Calculated properties

When NbWO4 (P2/m) is calculated with r2SCAN+rVV10, the formation energy is -2.05 eV/atom.
When SbB2N3 (P63/m) is calculated with rVV10, the formation energy is -0.19 eV/atom.